Crystal & Symmetry & System & Functional & Remark & Result \\
\hline
gamma-BaAlF$_{5}$ & - & - & r²SCAN shifted to the HSE06 gap & - & refractive index at long wavelengths 1.47; electronic permittivity 2.17; refractive index at 589 nm 1.48; birefringence at long wavelengths 0.004; birefringence at 589 nm 0.004; Abbe number 110 \\
SrAuInGa2 & Imm2 & - & r2SCAN meta-GGA & - & states at the Fermi level per eV per atom of its element (Sr 4d) 0.31; states at the Fermi level per eV per atom of its element (Au 5d) 0.078; states at the Fermi level per eV per atom of its element (In 5s) 0.071; states at the Fermi level per eV per atom of its element (In 5p) 0.29; states at the Fermi level per eV per atom of its element (Ga 4s) 0.056; states at the Fermi level per eV per atom of its element (Ga 4p) 0.32 \\
NiIr$_{3}$Sb$_{12}$ & R-3 & - & r2SCAN meta-GGA & - & density 8.64 g/cm³; energy above competing phases 25 meV/atom; cohesive energy 3.85 eV/atom; states at Fermi level 0.27 per eV per atom \\
Cu$_{2}$AlBS$_{4}$ & I-4 & Al$_{Cu}$ center, site 2a at 0 0 0 & r²SCAN with HSE06 band edges & further charges may be stable & zero phonon line (hole capture at charge 0) 1.63 eV; relaxation energy (hole capture at charge 0) 0.57 eV; mean phonon energy (hole capture at charge 0) 38 meV; lower bound on the Huang Rhys factor (hole capture at charge 0) 15.2; classical barrier to nonradiative capture (hole capture at charge 0) 0.48 eV; emission peak if radiative (hole capture at charge 0) 1.05 eV \\